DFT results

Pb3Hg2S2Te3 [Cm, no. 8], under uniaxial strain of -1.6% in the [010] direction; PBEsol; lattice constant a 15.09 Å; lattice constant b 4.236 Å; lattice constant c 10.38 Å; density 8.646 g/cm³; mean distance to the nearest neighbour 2.831 Å; shortest distance from Te to its first shell of neighbours 2.752 Å